r2SCAN+rVV10 gives triclinic C10H12N2O11S2U (P-1) an energy above hull of 155 meV/atom, a cohesive energy of 5.01 eV/atom, a density of 2.67 g/cm³ and a formation energy with spin-orbit coupling of -0.846 eV/atom.
r²SCAN predicts that monoclinic Ag6Cl5F (C2/m) has an energy above hull of 4 meV/atom, a cohesive energy of 2.77 eV/atom and a density of 5.81 g/cm³.
r2SCAN+U+rVV10 predicts that LiFe2I2Br6 (P-1) has an energy above hull of 138 meV/atom, a density of 3.78 g/cm³ and a formation energy with spin-orbit coupling of -0.649 eV/atom.
r²SCAN gives YGe2NbO8 (I-4m2) an energy above hull of 117 meV/atom, a cohesive energy of 5.94 eV/atom and a density of 5.29 g/cm³.
r²SCAN predicts that K6NpO6 (R-3) has an energy above hull of 0.0 meV/atom, a cohesive energy of 4.17 eV/atom, a density of 3.86 g/cm³ and a formation energy with spin-orbit coupling of -2.148 eV/atom.
r²SCAN predicts that Zn4As2Se (Cmcm) has an energy above hull of 99 meV/atom, a cohesive energy of 2.32 eV/atom and a density of 5.49 g/cm³.
r²SCAN predicts that tetragonal potassium sodium iridium fluoride (K2NaIrF6) (I4/m) has an energy above hull of 0.0 meV/atom, a cohesive energy of 4.05 eV/atom, a density of 4.62 g/cm³ and a formation energy with spin-orbit coupling of -2.548 eV/atom.
r2SCAN+rVV10 predicts that triclinic CsTe2F9 (P-1) has an energy above hull of 0.0 meV/atom, a cohesive energy of 3.63 eV/atom, a density of 4.52 g/cm³ and a formation energy with spin-orbit coupling of -2.470 eV/atom.
r2SCAN+rVV10 predicts that C17H14AuClN2 (P-1) has an energy above hull of 262 meV/atom, a cohesive energy of 5.06 eV/atom, a density of 2.19 g/cm³ and a formation energy with spin-orbit coupling of 0.036 eV/atom.
r²SCAN gives monoclinic PbHF3 (P21/m) an energy above hull of 0.0 meV/atom, a cohesive energy of 3.78 eV/atom, a density of 7.04 g/cm³ and a formation energy with spin-orbit coupling of -2.147 eV/atom.
r2SCAN+rVV10 gives tetragonal Cs2TaSBr5 (I4mm) an energy above hull of 0.0 meV/atom, a cohesive energy of 3.84 eV/atom, a density of 4.88 g/cm³ and a formation energy with spin-orbit coupling of -1.572 eV/atom.
r2SCAN+U gives tetragonal copper manganese tantalum oxide (CuMnTaO6) (P42nm) an energy above hull of 54 meV/atom, a density of 7.12 g/cm³ and a formation energy with spin-orbit coupling of -1.995 eV/atom.
r²SCAN predicts that La6TiGe2S14 (P3) has an energy above hull of 0.0 meV/atom, a cohesive energy of 5.31 eV/atom and a density of 4.49 g/cm³.
r2SCAN+U+rVV10 predicts that monoclinic zinc manganese chloride (ZnMn2Cl6) (C2/c) has an energy above hull of 48 meV/atom and a density of 3.13 g/cm³.
r2SCAN+U predicts that rhombohedral CdMn(CO3)2 (R-3) has an energy above hull of 0.0 meV/atom and a density of 4.38 g/cm³.
r2SCAN+rVV10 gives triclinic C7H14ClNO6 (P-1) an energy above hull of 231 meV/atom, a cohesive energy of 4.33 eV/atom and a density of 1.55 g/cm³.